First-principles data

* LaAgTi2O6 [Pc, monoclinic]: r²SCANh unit cell volume (20 atoms) 233.2 Å³
* tellurium [R-3, rhombohedral]: PBEsol (remark: doubtful: it relaxed to a cell whose proportions differ from the given one's by over 8%) unit cell volume (hexagonal axes, 18 atoms) 593.5 Å³
* CuRhAl4 [Cmmm, orthorhombic]: PBEsol unit cell volume 169.3 Å³, number of atoms in the cell 12
* Cd3SeS2 [Cc, monoclinic]: r²SCAN+rVV10 unit cell volume (Z = 4) 626.4 Å³